According to r2SCAN, the (221) surface of TiNb3N4 (Pm-3m) (ending in TiNbN2 over Nb2N2) has a work function of 4.4 eV.
According to HSE06, In4Ca9 (101) (I4/m) (14.7 Å slab) has a work function of 2.6 eV.